DFT results

formula	space group	method	heat capacity at constant pressure at 300 K by r2SCAN [J/(mol K)]
GeSi3S8	P-4, tetragonal	r2SCAN+rVV10, quasi-harmonic to first order, at constant pressure, with the electrons' part, if any	250
NiSeS	Imma, orthorhombic	r2SCAN+rVV10, quasi-harmonic to first order, at constant pressure, with the electrons' part, if any	68.4
CuLuO2	R-3m, rhombohedral	r2SCAN, quasi-harmonic to first order, at constant pressure, with the electrons' part, if any	81.6
NiGdC2	Amm2, orthorhombic	r2SCAN, quasi-harmonic to first order, at constant pressure, with the electrons' part, if any	77.6
CoW2B2	Immm, orthorhombic	r2SCAN, quasi-harmonic to first order, at constant pressure, with the electrons' part, if any	100.0
V3B2	P4/mbm, tetragonal	r2SCAN, quasi-harmonic to first order, at constant pressure, with the electrons' part, if any	91.5
BaGdZn2Ge2	P63/mmc	r2SCAN, quasi-harmonic to first order, at constant pressure, with the electrons' part, if any	148.2
pyrochlore Pt2Y2O7	-	r2SCAN, quasi-harmonic to first order, at constant pressure, with the electrons' part, if any	207